[r2SCAN meta-GGA] NaBaAlH₆ (F4̄3m): unit cell volume = 454.7 Å³, number of atoms in the cell = 36
[PET-OMat-S+D3(BJ) (machine-learned potential)] GaAl4As2Sb3 (I-4m2): unit cell volume (20 atoms) = 530.6 Å³, volume per atom = 26.53 Å³
[r2SCAN meta-GGA] FeAs2 (Pnnm): unit cell volume (Z = 2) = 90.00 Å³
[GGA-PBEsol] zinc telluride (ZnTe) (P6₃mc): unit cell volume (Z = 6) = 334.8 Å³
[GGA-PBEsol] FeCr₂Se₄ (C2/m): unit cell volume = 235.8 Å³, number of formula units Z = 2
[HSE06 hybrid DFT] La₂MgO₄ (Cmce): volume of the conventional unit cell (28 atoms) = 383.3 Å³
[PET-OMAD-S (machine-learned potential)] BaIrGe₃ (Fmm2): cell volume V (Z = 4) = 415.8 Å³
[MACE-MPA-0+D3(BJ) (machine-learned potential)] Zn2HfGeO6 (R3): cell volume (hexagonal axes, Z = 3) = 321.1 Å³
[r2SCAN+D3(BJ)] AsSeCl (P21/m): unit-cell volume = 147.7 Å³, number of formula units Z = 2, volume per atom = 24.62 Å³
[r2SCAN meta-GGA] NaBiSO (I4₁md): unit-cell volume (Z = 4) = 305.6 Å³
[r2SCAN meta-GGA] SmAu₄In₂ (I4/mmm): volume of the conventional unit cell = 287.4 Å³, number of atoms in the cell = 14
[DFT-LDA] NaCl-type silver(I) chloride: unit cell volume = 153.8 Å³, number of formula units Z = 4
[GGA-PBEsol] ordered SrZnIn₁.₅Ga₁.₅ (C2): unit cell volume = 456.1 Å³, number of atoms in the cell = 20
[GGA-PBEsol] Ge₉Si₅ (R3m): volume of the conventional unit cell (hexagonal axes) = 910.2 Å³, number of atoms in the cell = 42
[r2SCAN meta-GGA] LiPbBi₂ (P4/mmm): unit-cell volume = 110.5 Å³, number of atoms in the cell = 4, volume per atom = 27.62 Å³
[GGA-PBEsol] GeSn2C3 (P1): volume of the conventional unit cell = 105.1 Å³, number of formula units Z = 1, volume per atom = 17.52 Å³